Calculated properties

Compound; Symmetry; Method; Remark; Result
Sc2Rh; I4/mcm; r2SCAN; the magnetic order is undecided; total spin moment per formula unit 0.2 μB
dolerophanite (copper oxysulfate); -; vdW-DF3-opt2; in its own antiferromagnetic order; total magnetic moment 0.00 μB per formula unit
B4FeNi7; Cmm2, #35; OFR2; another spin order may be lower; total spin moment 2.20 μB per formula unit
B20 GaPd; -; r2SCAN; -; magnetic moment 0.00 μB/formula unit
Bi2La5Ni; Pnma, #62; r2SCAN; the magnetic order is undecided; magnetic moment 0.8 μB/formula unit
GeW2; I4/mcm, #140; r2SCAN; -; total magnetic moment 0.00 μB per formula unit
Fe2LaP2; I4/mmm, #139; r2SCAN; -; total spin moment per formula unit 0.00 μB
AlIrTiW; F-43m, #216; PBEsol; -; total magnetic moment per formula unit 0.49 μB